Calculated properties

With r²SCAN+SOC, we obtain for the Lu-Ru compound LuRu<sub>2</sub> (space group P6<sub>3</sub>/mmc, no. 194) a spin magnetisation of 0.06 T.